Computed values

crystal & space group & method & result \\
\hline
C10H10N2O8S2Zn & P-1 & r2SCAN+rVV10 shifted to the HSE06 gap & long-wavelength refractive index 1.73; electronic dielectric constant 3.00; refractive index at 589 nm 1.77; optical birefringence (λ → ∞) 0.311; 589 nm birefringence 0.355; V$_{d}$ 24 \\
O₄TaTb & C2/c & r2SCAN shifted to the HSE06 gap & long-wavelength refractive index 2.04; electronic dielectric constant 4.16; refractive index at 589 nm 2.07; optical birefringence (λ → ∞) 0.088; 589 nm birefringence 0.096; V$_{d}$ 44 \\
SrCuH2F8 & P-1 & r2SCAN shifted to the HSE06 gap & long-wavelength refractive index 1.71; electronic dielectric constant 2.94; refractive index at 589 nm 1.81; optical birefringence (λ → ∞) 0.141; 589 nm birefringence 0.168; direct absorption edge (α = 1 μm⁻¹) 2.52 eV \\
Cs$_{4}$AgAuBr$_{2}$ & I4/mmm, no. 139 & r2SCAN+rVV10 shifted to the HSE06 gap & long-wavelength refractive index 1.97; electronic dielectric constant 3.86; refractive index at 589 nm 2.17; optical birefringence (λ → ∞) 0.037; 589 nm birefringence 0.025; direct absorption edge (α = 1 μm⁻¹) 1.87 eV \\
FrTl2F7 & Cmmm & r2SCAN shifted to the HSE06 gap + spin-orbit coupling & long-wavelength refractive index 1.65; electronic dielectric constant 2.71; refractive index at 589 nm 1.67; optical birefringence (λ → ∞) 0.022; 589 nm birefringence 0.025; V$_{d}$ 32 \\
BaBi(SeO$_{3}$)$_{2}$Cl & Cmc2$_{1}$, no. 36 & r2SCAN shifted to the HSE06 gap + spin-orbit coupling & long-wavelength refractive index 2.02; electronic dielectric constant 4.09; refractive index at 589 nm 2.08; optical birefringence (λ → ∞) 0.080; 589 nm birefringence 0.085; V$_{d}$ 25 \\
Sr$_{3}$BiAs & P2$_{1}$/c, no. 14 & r2SCAN+rVV10 shifted to the HSE06 gap & long-wavelength refractive index 3.04; electronic dielectric constant 9.25; refractive index at 589 nm 3.46; optical birefringence (λ → ∞) 0.038; 589 nm birefringence 0.435; direct absorption edge (α = 1 μm⁻¹) 1.14 eV \\
AgSeH & Ama2 & r2SCAN shifted to the HSE06 gap & long-wavelength refractive index 2.41; electronic dielectric constant 5.82; refractive index at 589 nm 2.59; optical birefringence (λ → ∞) 0.070; 589 nm birefringence 0.298; direct absorption edge (α = 1 μm⁻¹) 1.33 eV \\